Simulation summary

Q: What does hybrid DFT (HSE06) give for tetragonal BeZnSn2Sb4 (No. 121)?
A: The theoretical minimum vertical gap between the valence and conduction bands is 0.57 eV.

Q: What does hybrid DFT (HSE06) give for tetragonal Cs2LuF5 (No. 119)?
A: The theoretical minimum vertical gap between the valence and conduction bands is 6.75 eV.

Q: What does hybrid DFT (HSE06) give for monoclinic WOBr3 (No. 14)?
A: The theoretical minimum vertical gap between the valence and conduction bands is 1.25 eV.

Task: estimate the hybrid DFT (HSE06) result for tetragonal RbZn2SbTe (No. 107).
Answer: theoretical minimum vertical gap between the valence and conduction bands 0.88 eV, mass density 5.06 g/cm^3 and energy relative to competing phases -2 meV/atom